Calculated properties

With r2SCAN+rVV10, we obtain for monoclinic CsSnCl3 an effective mass of electrons at an angle of 14° to the crystallographic c axis of 0.53 m₀, an effective mass of conduction electrons along a direction inclined 14° to the reciprocal lattice vector a* of 0.64 m₀ and an electron effective mass along the b axis of 2.6 m₀.
With r2SCAN+rVV10, we obtain for C6H14O6 (space group No. 4) a m_e* (11° from [100]) of 2.1 m₀, a m_e* (11° from c*) of 3.0 m₀ and an electron effective mass along the b axis of 3.3 m₀.
Calculations on Cd2 Cl9 Mn1 Rb3 (space group No. 164) with r2SCAN+U+rVV10 yield an in-plane (ab) electron effective mass of 0.32 m₀ and a c-axis electron effective mass of 0.34 m₀.
Calculations on C11H21N2O5P (space group No. 4) with r2SCAN+rVV10 yield an electron effective mass along the a axis of 2.8 m₀ and an electron effective mass along the b axis of 36 m₀.
Calculations on ilmenite AgSbO3 with DFT (r2SCAN) yield an in-plane (ab) electron effective mass of 0.26 m₀ and a c-axis electron effective mass of 0.28 m₀.
With r2SCAN+rVV10, we obtain for KAg2PuCl6 (space group R-3) a c-axis electron effective mass of 43 m₀.
With r2SCAN+rVV10, we obtain for C13H7Cl3O3 (space group No. 2) a m_e* at 4° from b of 2.2 m₀ and a m_e* (14° from c*) of 11 m₀.
With r2SCAN+U+rVV10, we obtain for Br8 Ge1 Mn3 (space group No. 166) an in-plane (ab) electron effective mass of 1.1 m₀ and a c-axis electron effective mass of 19 m₀.
With DFT (r2SCAN), we obtain for K2AlHF4 (space group P4/mmm) an in-plane (ab) electron effective mass of 1.5 m₀ and a c-axis electron effective mass of 2.9 m₀.
Calculations on C2P4O4S4F4 (space group P2/c) with r2SCAN+rVV10 yield an electron effective mass along the b axis of 1.6 m₀, an effective mass of electrons at an angle of 16° to the crystallographic c axis of 3.4 m₀ and an effective mass of conduction electrons along a direction inclined 16° to the reciprocal lattice vector a* of 5.2 m₀.
With r2SCAN+U, we obtain for Ag1 F8 Mn1 Na2 (space group No. 65) a c-axis electron effective mass of 5.6 m₀, an electron effective mass along the a axis of 27 m₀ and an electron effective mass along the b axis of 30 m₀.
Calculations on Gd2(CN2)NBr (space group Cmmm) with DFT (r2SCAN) yield an electron effective mass along the b axis of 0.79 m₀, a c-axis electron effective mass of 0.84 m₀ and an electron effective mass along the a axis of 1.2 m₀.
With r2SCAN+rVV10, we obtain for SrCaCe2As4 (space group P2/m) an electron effective mass along the b axis of 37 m₀.
Calculations on Li1 P1 Ra1 (space group No. 62) with r2SCAN+rVV10 yield a c-axis electron effective mass of 0.44 m₀, an electron effective mass along the a axis of 0.51 m₀ and an electron effective mass along the b axis of 0.56 m₀.
Calculations on C26H18Br2N2Ni (space group P-1) with r2SCAN+rVV10 yield an electron effective mass along the a axis of 4.2 m₀.
Calculations on K3Gd(C2O4)3·3H2O (space group No. 2) with r2SCAN+rVV10 yield a c-axis electron effective mass of 10 m₀.
Calculations on Ge2 Mn1 Na2 S6 (space group No. 9) with DFT (r2SCAN) yield an electron effective mass along the b axis of 0.48 m₀, a m_e* (7° from [100]) of 0.82 m₀ and a m_e* (7° from c*) of 9.3 m₀.
With r2SCAN+rVV10, we obtain for KAlS4 (space group P-1) an electron effective mass m_e* at 26° to [1−10] of 0.99 m₀, an electron effective mass m_e* at 7° to [10−1] of 1.9 m₀ and an electron effective mass m_e* at 23° to [011] of 7.0 m₀.
With DFT (r2SCAN), we obtain for columbite-type MgV2O6 (space group Pbcn) a c-axis electron effective mass of 3.7 m₀, an electron effective mass along the b axis of 5.5 m₀ and an electron effective mass along the a axis of 13 m₀.
Calculations on Ca1 Cl2 Cu1 O2 Sr1 (space group No. 107) with DFT (r2SCAN) yield an in-plane (ab) electron effective mass of 0.80 m₀.
With DFT (r2SCAN), we obtain for defect chalcopyrite HgGa2S4 (space group No. 82) an in-plane (ab) electron effective mass of 0.20 m₀ and a c-axis electron effective mass of 0.29 m₀.
Calculations on F7 Rb3 Rh1 (space group No. 8) with DFT (r2SCAN) yield an electron effective mass along the b axis of 22 m₀ and an electron effective mass m_e* at 19° to [101] of 49 m₀.
With r2SCAN+rVV10, we obtain for C12H8Br2N4Ni (space group Pnnm) a c-axis electron effective mass of 1.5 m₀ and an electron effective mass along the a axis of 6.5 m₀.
With DFT (r2SCAN), we obtain for I1 K1 O6 Ru1 (space group No. 149) an in-plane (ab) electron effective mass of 15 m₀.